Computed values

crystal, space group, theory, V/N [Å³ per atom]
ZrAgKS3, "P21/m, monoclinic", r2SCAN, 24